Calculated properties

Ta6Ni7Ir2Pt5 in C2/m | r2SCAN | unit cell volume (40 atoms): 566.8 Å³ | volume per atom: 14.17 Å³
Cd4ZnS4Te in Imm2 | Stillinger-Weber (force field) | unit cell volume: 505.8 Å³ | number of atoms in the cell: 20
Hf3C2N in P-3m1 | PBEsol | unit cell volume: 71.94 Å³ | number of atoms in the cell: 6 | volume per atom: 11.99 Å³
ScSiBO5 in C2/c | r2SCAN | unit cell volume: 269.8 Å³ | number of formula units Z: 4 | volume per atom: 8.430 Å³
Mg6AuAg in I4/mmm | PBEsol | unit cell volume: 314.9 Å³ | number of formula units Z: 2
HfNbSe2Te2 in C2/m | rev-vdW-DF2 | unit cell volume (12 atoms): 307.6 Å³ | volume per atom: 25.63 Å³
ScVO3 in R-3 | PET-OMat-S (machine-learned potential) | unit cell volume (hexagonal axes): 340.5 Å³ | number of formula units Z: 6
CoNi2Al4 in C2/m | MACE-MPA-0 (machine-learned potential) | unit cell volume: 172.9 Å³ | number of formula units Z: 2
BaYbHf2O6 in Pmc21 | HSE06 | unit cell volume (20 atoms): 276.8 Å³
MgZn3O4 in Amm2 | rigid-ion Morse (force field) | unit cell volume: 196.1 Å³ | number of atoms in the cell: 16
barium monoaluminate in C2 | vdW-DF3-opt2 (remark: doubtful) | unit cell volume (28 atoms): 421.1 Å³
gallium sesquisulfide in C2/m | r2SCAN+D3(BJ) | unit cell volume: 449.0 Å³ | number of formula units Z: 4
FeRu in Pm-3m | CHGNet 0.3.0 (machine-learned potential) | unit cell volume: 25.63 Å³ | number of formula units Z: 1 | volume per atom: 12.81 Å³
BaSrCo4P8 in P4/mmm | MACE-MPA-0 (machine-learned potential) | unit cell volume: 239.9 Å³ | number of formula units Z: 1
niobium mononitride in Cm | PBEsol | unit cell volume: 93.41 Å³ | number of atoms in the cell: 8
Mg2Zn3S3Se2 in Cm | HSE06 | unit cell volume (20 atoms): 445.7 Å³